Calculated properties

Calculations on GaInAs2 in P3m1 with MACE-MPA-0 (machine-learned potential) yield a cell volume V of 322.3 Å³ and a number of formula units Z of 3.